compound; symmetry; method; remark; excess enthalpy over a mechanical mixture of Fmm2 ZnGa2Po4 and Fmm2 ZnGa2Te4 [meV per atom]
ZnGa2Po3Te; Cm; LDA; doubtful: it includes the strain energy of another functional's geometry; 1.520